DFT results

According to SCAN+rVV10, S6SnTaTi (P3m1) (remark: doubtful: it includes the strain energy of another functional's geometry) has a formation enthalpy of -1.1 eV per atom.